r2SCANh gives SnBa<sub>6</sub>O<sub>8</sub> (Fm-3m, No. 225) a volume of the conventional unit cell (60 atoms) of 1244 Å³.
DFT-LDA gives Au<sub>3</sub>Na<sub>2</sub>KAs<sub>2</sub> (R-3m, No. 166) a volume of the conventional unit cell (hexagonal axes, Z = 3) of 535.8 Å³.
rVV10 predicts that C<sub>4</sub>OS<sub>5</sub> (Pc, No. 7) has a volume of the conventional unit cell of 358.2 Å³, a number of atoms in the cell of 20 and a volume per atom of 17.91 Å³.
DFT (r2SCAN) predicts that Pd<sub>6</sub>TeS<sub>5</sub> (R32, No. 155) has a volume of the conventional unit cell (hexagonal axes, 36 atoms) of 620.9 Å³.
r2SCAN+SOC predicts that HfCu<sub>4</sub>Te<sub>4</sub> (I-42m, No. 121) has a volume of the conventional unit cell of 443.9 Å³ and a number of formula units Z of 2.
DFT (PBEsol) predicts that Sc<sub>2</sub>Se (Pnma, No. 62) has a volume of the conventional unit cell (Z = 4) of 236.6 Å³.
r2SCAN+rVV10 predicts that Zn<sub>3</sub>Mg<sub>2</sub>SeS<sub>4</sub> (I-4m2, No. 119) has a volume of the conventional unit cell of 423.4 Å³ and a number of atoms in the cell of 20.
SevenNet-l3i5 (machine-learned potential) gives wurtzite SiGe (P6<sub>3</sub>mc, No. 186) a volume of the conventional unit cell of 87.69 Å³, a number of formula units Z of 2 and a volume per atom of 21.92 Å³.
DFT (PBEsol) predicts that Sc3Sb2Te (P-3m1) has a volume of the conventional unit cell of 146.9 Å³, a number of formula units Z of 1 and a volume per atom of 24.49 Å³.
DFT (r2SCAN) predicts that CuBO<sub>2</sub> (I-4m2, No. 119) has a volume of the conventional unit cell (8 atoms) of 67.84 Å³.
DFT (PBE) gives AlB2-type TiB2 (P6/mmm) a volume of the conventional unit cell (Z = 1) of 25.71 Å³ and a volume per atom of 8.571 Å³.
DFT (r2SCAN) predicts that TaZrYN<sub>3</sub> (P2<sub>1</sub>/m, No. 11) has a volume of the conventional unit cell (12 atoms) of 148.4 Å³.